Simulation summary

We ran DFT-PBEsol on AgHf₂₃N₁₂ (space group #25) and found that its magnetic moment is 0.00 μB/formula unit.
We ran rVV10 on NaOsCa₂O₆ (space group #225) and found that its magnetic moment is 0.46 μB/formula unit.
We ran DFT-r2SCAN on WNi8Ir2 (space group P-1) and found that its magnetic moment is 1.78 μB/formula unit.
We ran r2SCAN+rVV10 on IrSiTe (space group #61) and found that its magnetic moment is 0.00 μB/formula unit.
When CrNbS4 (space group Cmmm) is calculated with DFT-PBE (remark: another spin order may be lower), the magnetic moment is 2.57 μB/formula unit.
When EuSrZr2O6 (space group Cmmm) is calculated with PBE+U (remark: other calculations of this phase find no net moment), the magnetic moment is 7.0 μB/formula unit.
When Ba3Pt4Bi4 (space group Immm) is calculated with DFT-r2SCAN, the magnetic moment is 0.00 μB/formula unit.
We ran DFT-PBEsol on Y5IrRhO12 (space group C2) (remark: another spin order may be lower) and found that its magnetic moment is 1.03 μB/formula unit.